DFT results

We ran r2SCAN meta-GGA on α-CaZn2P2O8 and found that its average net Bader charge per Ca atom is 1.69 e, its average net Bader charge per Zn atom is 1.40 e, its average net Bader charge per P atom is 3.87 e and its average net Bader charge per O atom is -1.53 e.